Computed values

Crystal & Symmetry & Functional & Result \\
\hline
La$_{3}$W$_{2}$N$_{6}$ & I4/mmm, tetragonal & DFT (r2SCAN) & interband ε$_{2}$ at 3 eV 6.0; interband ε$_{2}$ at 5 eV 7.7 \\
Ba$_{4}$Bi$_{3}$O$_{11}$ & Amm2, orthorhombic & DFT (r2SCAN) & interband ε$_{2}$ at 3 eV 1.4; interband ε$_{2}$ at 5 eV 1.0 \\
La$_{6}$AsP$_{2}$Se$_{3}$ & C2/m, monoclinic & r2SCAN+rVV10 & interband ε$_{2}$ at 0.5 eV 11; interband ε$_{2}$ at 0.75 eV 3.9; interband ε$_{2}$ at 1 eV 1.5; interband ε$_{2}$ at 1.25 eV 0.70; interband ε$_{2}$ at 1.5 eV 0.44; interband ε$_{2}$ at 2 eV 0.86 \\
RhPd$_{5}$ & P4/mmm, tetragonal & DFT (r2SCAN) & interband ε$_{2}$ at 0.5 eV 105; interband ε$_{2}$ at 0.75 eV 67; interband ε$_{2}$ at 1 eV 45; interband ε$_{2}$ at 1.25 eV 36; interband ε$_{2}$ at 1.5 eV 30; interband ε$_{2}$ at 2 eV 20 \\
Mo$_{2}$CoB$_{2}$ & Immm, orthorhombic & DFT (r2SCAN) & interband ε$_{2}$ at 3 eV 21; interband ε$_{2}$ at 5 eV 13 \\
MgGaSn2 & P4/mmm & DFT (r2SCAN) & interband ε$_{2}$ at 0.5 eV 145; interband ε$_{2}$ at 0.75 eV 89; interband ε$_{2}$ at 1 eV 71; interband ε$_{2}$ at 1.25 eV 50; interband ε$_{2}$ at 1.5 eV 29; interband ε$_{2}$ at 2 eV 17 \\
Zr$_{3}$C$_{2}$ & P-3m1, trigonal & DFT (r2SCAN) & interband ε$_{2}$ at 3 eV 13; interband ε$_{2}$ at 5 eV 8.6 \\
CaOsSi & P4/nmm, tetragonal & DFT (r2SCAN) & interband ε$_{2}$ at 3 eV 11; interband ε$_{2}$ at 5 eV 7.4 \\
Y8NSe4S3 & R-3m & DFT (r2SCAN) & interband ε$_{2}$ at 3 eV 2.8; interband ε$_{2}$ at 5 eV 6.1 \\
TaV$_{3}$C$_{2}$ & Imma, orthorhombic & DFT (r2SCAN) & interband ε$_{2}$ at 3 eV 15; interband ε$_{2}$ at 5 eV 9.6 \\
MgAgCd2 & Pmmn & DFT (r2SCAN) & interband ε$_{2}$ at 3 eV 7.6; interband ε$_{2}$ at 5 eV 1.3 \\
Mg$_{4}$PdGa & I422, tetragonal & DFT (r2SCAN) & interband ε$_{2}$ at 3 eV 7.4; interband ε$_{2}$ at 5 eV 2.8 \\
SrCu$_{2}$Zn$_{3}$ & Cmcm, orthorhombic & DFT (r2SCAN) & interband ε$_{2}$ at 0.5 eV 134; interband ε$_{2}$ at 0.75 eV 83; interband ε$_{2}$ at 1 eV 37; interband ε$_{2}$ at 1.25 eV 25; interband ε$_{2}$ at 1.5 eV 17; interband ε$_{2}$ at 2 eV 9.3 \\
LaMg$_{5}$Cu$_{2}$ & Immm, orthorhombic & DFT (r2SCAN) & interband ε$_{2}$ at 3 eV 8.4; interband ε$_{2}$ at 5 eV 3.0 \\
Ti3C2Sb & P63/mmc & DFT (r2SCAN) & interband ε$_{2}$ at 0.5 eV 79; interband ε$_{2}$ at 0.75 eV 38; interband ε$_{2}$ at 1 eV 34; interband ε$_{2}$ at 1.25 eV 31; interband ε$_{2}$ at 1.5 eV 22; interband ε$_{2}$ at 2 eV 13 \\
Lu$_{3}$Be$_{2}$Si$_{4}$ & C2/m, monoclinic & DFT (r2SCAN) & interband ε$_{2}$ at 3 eV 13; interband ε$_{2}$ at 5 eV 12 \\